First-principles data

crystal  space group  functional  net magnetic moment [μB per atom]
BrCu₆O₈Tl  Fm-3m, #225  r2SCAN meta-GGA  0.12